## Mg$_{2}$CdSe$_{3}$ (Cc), substitutional N on the Se site (NSe), Wyckoff site 4a, x = 0.37, y = 0.26, z = 0.63
HSE06 hybrid DFT results
(+/2+) defect level above the top of the valence band: 0.04 eV
(+/2+) defect level below the bottom of the conduction band: 2.85 eV
(−/+) defect level above the top of the valence band: 0.58 eV
(−/+) defect level below the bottom of the conduction band: 2.30 eV

## Zn2As2O7 (C2/c), As vacancy, site 8f at 0.1 0.0 0.31
HSE06 hybrid DFT results
(2−/−) defect level above the top of the valence band: 3.02 eV
(2−/−) defect level below the bottom of the conduction band: 1.17 eV

## Li5ReO6 (C2/m), Mo on Re's site
HSE06 hybrid DFT results
(+/3+) defect level above the top of the valence band: 1.06 eV
(+/3+) defect level below the bottom of the conduction band: 2.54 eV
(−/+) defect level above the top of the valence band: 1.42 eV
(−/+) defect level below the bottom of the conduction band: 2.18 eV

## Bi$_{6}$HfO$_{8}$(PO$_{4}$)$_{2}$ (C2), substitutional Nb on the Hf site (NbHf)
DD-RSH-CAM results
remark: further charges may be stable
(0/+) defect level above the top of the valence band: 3.63 eV
(0/+) defect level below the bottom of the conduction band: 1.34 eV
(3−/0) defect level above the top of the valence band: 4.62 eV
(3−/0) defect level below the bottom of the conduction band: 0.36 eV